Simulation summary

Crystal & Space group & Functional & Result \\
\hline
PdY2Te & R3m, rhombohedral & rev-vdW-DF2 & unit cell volume (hexagonal axes) 326.5 Å³; number of atoms in the cell 12; volume per atom 27.21 Å³ \\
PtY2LuC & C2/m, monoclinic & r²SCAN & unit cell volume 423.0 Å³; number of atoms in the cell 20; volume per atom 21.15 Å³ \\
Ti11PtO24 & Cm, monoclinic & r²SCAN & cell volume V (72 atoms) 864.0 Å³ \\
Li3AgPb2Te4 & P3m1 & r2SCAN+rVV10 & unit cell volume (Z = 1) 277.9 Å³ \\
InAlW2O8 & Cm, monoclinic & HSE06 & conventional cell volume 259.4 Å³; number of formula units Z 2 \\
Mo3WSe12 & P-1 & PBEsol & volume of the unit cell 350.8 Å³; number of formula units Z 1 \\
OsTeSe & P2/m, monoclinic & r²SCAN & volume of the unit cell 126.9 Å³; number of atoms in the cell 6 \\
Ti8CN3 & C222, orthorhombic & PET-MAD-S 1.6 (machine-learned potential) & conventional cell volume 306.1 Å³; number of formula units Z 2 \\
AuCr3 & Pm-3n, cubic & HSE03 & unit cell volume (Z = 2) 101.2 Å³; volume per atom 12.65 Å³ \\
SnRb2As2 & Ibam, orthorhombic & HSEsol & unit-cell volume (Z = 4) 712.8 Å³; volume per atom 35.64 Å³ \\
Zn2CuNb & P4/mmm, tetragonal & r2SCAN-L & cell volume V 57.47 Å³; number of atoms in the cell 4 \\
NaTaWN4 & P-1 & r²SCAN & volume of the conventional unit cell 192.5 Å³; number of formula units Z 2; volume per atom 13.75 Å³ \\